DFT results

DFT-PBEsol gives Sc$_{2}$WNiOs$_{4}$B$_{2}$ (No. 127) (plane: (0 0 1), along: 1 0 0) an ideal shear strength (ISS) of 29.9 GPa and a γ at τ$_{max}$ of 25 %.